Computed values

With HSE06 with r²SCAN's spin-orbit shift, we obtain for an InOCl/PtO₂ van der Waals heterostructure a calculated band gap E_g of PtO₂ of 3.43 eV and a calculated band gap E_g of InOCl of 4.25 eV. With HSE06 with r²SCAN's spin-orbit shift, we obtain for a PtSSe/MoTeSe van der Waals heterostructure a calculated band gap E_g of MoTeSe of 1.59 eV and a calculated band gap E_g of PtSSe of 2.11 eV. Calculations on a MoTeSe/PdSe₂ van der Waals heterostructure with HSE06 with r²SCAN's spin-orbit shift yield a calculated band gap E_g of PdSe₂ of 2.25 eV and a calculated band gap E_g of MoTeSe of 1.59 eV. With HSE06 with r²SCAN's spin-orbit shift, we obtain for a CaFI/SnS van der Waals heterostructure a calculated band gap E_g of SnS of 2.13 eV and a calculated band gap E_g of CaFI of 5.25 eV. With HSE06 with r²SCAN's spin-orbit shift, we obtain for a SnSe₂/HgI₂ van der Waals heterostructure a calculated band gap E_g of HgI₂ of 2.56 eV and a calculated band gap E_g of SnSe₂ of 1.45 eV. Calculations on a ZrSe₃/MoSe₂ van der Waals heterostructure with HSE06 with r²SCAN's spin-orbit shift yield a calculated band gap E_g of MoSe₂ of 1.79 eV and a calculated band gap E_g of ZrSe₃ of 1.22 eV. Calculations on a GaS/BiI₃ van der Waals heterostructure with HSE06 with r²SCAN's spin-orbit shift yield a calculated band gap E_g of BiI₃ of 2.16 eV and a calculated band gap E_g of GaS of 3.30 eV. Calculations on SrFI on PdS2 with HSE06 with r²SCAN's spin-orbit shift yield a calculated band gap E_g of PdS₂ of 2.21 eV and a calculated band gap E_g of SrFI of 5.42 eV. Calculations on a HfS₂/PtS₂ van der Waals heterostructure with HSE06 with r²SCAN's spin-orbit shift yield a calculated band gap E_g of PtS₂ of 2.62 eV and a calculated band gap E_g of HfS₂ of 2.01 eV. With HSE06 with r²SCAN's spin-orbit shift, we obtain for ZrSeS on PtTeSe a calculated band gap E_g of PtTeSe of 1.131 eV and a calculated band gap E_g of ZrSeS of 1.376 eV. With HSE06 with r²SCAN's spin-orbit shift, we obtain for LaOI on MoSi2N4 a calculated band gap E_g of MoSi₂N₄ of 2.40 eV and a calculated band gap E_g of LaOI of 4.50 eV. With HSE06 with r²SCAN's spin-orbit shift, we obtain for an InOCl/HfSe₃ van der Waals heterostructure a calculated band gap E_g of HfSe₃ of 1.05 eV and a calculated band gap E_g of InOCl of 4.25 eV.